Computed values

Calculations on CeBi2O4Te (space group P4/mmm) with r²SCAN+U yield an ε″ (interband, 3 eV) of 11 and an ε″ (interband, 5 eV) of 9.0.

Calculations on triclinic PtB (platinum monoboride) (space group P-1) with r2SCAN yield an ε″ (interband, 3 eV) of 16 and an ε″ (interband, 5 eV) of 11.

With r2SCAN, we obtain for tetragonal Al3 Pd2 Ti1 (space group P4/mmm) an ε″ (interband, 3 eV) of 12 and an ε″ (interband, 5 eV) of 7.2.

Calculations on tetragonal Pt1 Rh1 Si2 Y1 (space group P4/nmm) with r2SCAN yield an ε″ (interband, 0.5 eV) of 33, an ε″ (interband, 0.75 eV) of 43, an ε″ (interband, 1 eV) of 37, an ε″ (interband, 1.25 eV) of 28, an ε″ (interband, 1.5 eV) of 18 and an ε″ (interband, 2 eV) of 13.

Calculations on tetragonal C1 Ga1 Sc2 Zr1 (space group P4/mmm) with r2SCAN yield an ε″ (interband, 0.5 eV) of 0.98, an ε″ (interband, 0.75 eV) of 0.57, an ε″ (interband, 1 eV) of 1.6, an ε″ (interband, 1.25 eV) of 7.0, an ε″ (interband, 1.5 eV) of 14 and an ε″ (interband, 2 eV) of 21.

Calculations on hexagonal Ir2 Zn3 Zr3 (space group P-62m) with r2SCAN yield an ε″ (interband, 0.5 eV) of 91, an ε″ (interband, 0.75 eV) of 81, an ε″ (interband, 1 eV) of 56, an ε″ (interband, 1.25 eV) of 34, an ε″ (interband, 1.5 eV) of 25 and an ε″ (interband, 2 eV) of 19.

With r2SCAN, we obtain for MgRhPt3 (space group Cmcm) an ε″ (interband, 3 eV) of 15 and an ε″ (interband, 5 eV) of 4.6.

Calculations on cubic Al2 N1 Nb3 (space group P4_132) with r2SCAN yield an ε″ (interband, 3 eV) of 17 and an ε″ (interband, 5 eV) of 11.

Calculations on orthorhombic Ca1 Ga4 Pt2 Sr1 (space group Amm2) with r2SCAN yield an ε″ (interband, 3 eV) of 10 and an ε″ (interband, 5 eV) of 5.6.

Calculations on orthorhombic In2 Y1 (space group Imma) with r2SCAN yield an ε″ (interband, 3 eV) of 16 and an ε″ (interband, 5 eV) of 7.2.

With r2SCAN, we obtain for tetragonal As3 Ca2 Ge1 Pt4 (space group P-4m2) an ε″ (interband, 0.5 eV) of 54, an ε″ (interband, 0.75 eV) of 32, an ε″ (interband, 1 eV) of 27, an ε″ (interband, 1.25 eV) of 23, an ε″ (interband, 1.5 eV) of 19 and an ε″ (interband, 2 eV) of 11.

With r2SCAN, we obtain for monoclinic Au1 Hf1 Pd1 (space group C2/m) an ε″ (interband, 3 eV) of 15 and an ε″ (interband, 5 eV) of 15.